Formula; Space group; Method; Result
Ca2Pd4InAs3; No. 115; r²SCAN; "unit-cell volume 195.7 Å³; number of atoms in the cell 10"
Ge3Se4; C2/m; r²SCAN; "unit-cell volume 322.3 Å³; number of atoms in the cell 14"
Pd3Al; I4/mmm; r²SCAN; "unit-cell volume (Z = 2) 116.5 Å³; volume per atom 14.56 Å³"
V2CuC; No. 160; HSE; "unit-cell volume (hexagonal axes, Z = 3) 136.1 Å³; volume per atom 11.34 Å³"
Ti7Ni; No. 229; WC; "unit-cell volume 250.4 Å³; number of formula units Z 2"
TiTaSi4; No. 22; HSE; "unit-cell volume 339.2 Å³; number of atoms in the cell 24"
BeCd4Se2Te3; No. 8; r²SCAN; "unit-cell volume 596.1 Å³; number of formula units Z 2"
CdCo2P2; No. 139; optB88-vdW; "unit-cell volume 136.9 Å³; number of atoms in the cell 10; volume per atom 13.69 Å³"
Ra2FeNbO6; No. 139; r²SCAN; "unit-cell volume 560.8 Å³; number of formula units Z 4"
ZrGa; No. 123; PET-OMAD-S (machine-learned potential); "unit-cell volume (2 atoms) 36.27 Å³; volume per atom 18.13 Å³"
LaNi2Pb; No. 51; r²SCAN; unit-cell volume (8 atoms) 163.4 Å³
double perovskite LiLa2TaO6; -; r²SCAN; "unit-cell volume 258.6 Å³; number of atoms in the cell 20"
HgBe3S3Se; P3m1; GGA-PBE; "unit-cell volume 141.8 Å³; number of formula units Z 1"
CaRh3Sn2; P6mm; HSE; "unit-cell volume 118.8 Å³; number of atoms in the cell 6"
K2YAuCl6; No. 225; SevenNet-0 (machine-learned potential); "unit-cell volume 1236 Å³; number of atoms in the cell 40"
Hf2WSi2; No. 127; r²SCAN; "unit-cell volume (Z = 2) 165.0 Å³; volume per atom 16.50 Å³"
Ti2CrCN2; No. 156; GGA-PBE; "unit-cell volume 56.80 Å³; number of atoms in the cell 6"
Tb2SnTe; No. 166; HSE; unit-cell volume (hexagonal axes, Z = 3) 362.3 Å³
ScSeCl; No. 216; r²SCAN; "unit-cell volume 272.0 Å³; number of formula units Z 4"
Lu2VBiO8; No. 82; GGA-PBEsol; "unit-cell volume (Z = 2) 287.2 Å³; volume per atom 11.97 Å³"
LiAg2; No. 164; GGA-PBE; "unit-cell volume 50.81 Å³; number of atoms in the cell 3"
Cd3S2Te; Imm2; Stillinger-Weber (force field); "unit-cell volume 331.0 Å³; number of formula units Z 2"
CdSc2Te4; No. 82; PET-OMat-S (machine-learned potential); "unit-cell volume 532.8 Å³; number of formula units Z 2; volume per atom 38.05 Å³"
LiAg2SbS4; No. 82; HSE; "unit-cell volume 377.0 Å³; number of formula units Z 2; volume per atom 23.56 Å³"
Sr2ZnO3; Immm; rigid-ion Morse (force field); "unit-cell volume 172.3 Å³; number of atoms in the cell 12"
Sm3Ru2GaGe2; Cmcm; r²SCAN; "unit-cell volume 680.3 Å³; number of atoms in the cell 32"
2H-Au; -; EAM (force field); unit-cell volume (2 atoms) 34.06 Å³
SrMgAgZn; R3m; PET-MAD-S 1.6 (machine-learned potential); "unit-cell volume (hexagonal axes) 309.8 Å³; number of formula units Z 3"
LiBaAs; P-6m2; LDA; unit-cell volume (3 atoms) 76.50 Å³
antifluorite Na2Te; -; GGA-PBEsol; "unit-cell volume (Z = 4) 379.7 Å³; volume per atom 31.64 Å³"
RbGaF3; P-1; GGA-PBEsol; unit-cell volume (Z = 2) 190.0 Å³
RbK2LaBr6; No. 146; optB88-vdW; "unit-cell volume (hexagonal axes, Z = 3) 1214 Å³; volume per atom 40.46 Å³"